Calculated properties

PBEsol run on TiO₂ [P2₁/c] finished: unit cell volume = 578.7 Å³, number of formula units Z = 8, volume per atom = 24.11 Å³
r2SCAN run on Bi₄O₃(BO₃)₂ [P2₁/c] finished: unit cell volume (Z = 4) = 819.0 Å³
r²SCAN+rVV10 run on GeClF [P2₁/c] finished: unit cell volume (12 atoms) = 259.9 Å³
PBE+D3(BJ) run on In3As2Sb [P3m1] finished: unit cell volume (Z = 1) = 182.4 Å³
r²SCAN+rVV10 run on CaBeI₄ [I4₁/a] finished: unit cell volume = 798.5 Å³, number of formula units Z = 4
HSE06 run on Ba₃In₂O₆ [I4/mmm] finished: unit cell volume (Z = 2) = 380.4 Å³
CHGNet 0.3.0 (machine-learned potential) run on Fe₆Co₅Ni [Cmmm] (remark: doubtful: it relaxed to a cell whose proportions differ from the given one's by over 8%) finished: unit cell volume = 273.1 Å³, number of atoms in the cell = 24
PBEsol run on Sc₈AsP₃Sb₄ [I4/mmm] finished: unit cell volume = 692.1 Å³, number of formula units Z = 2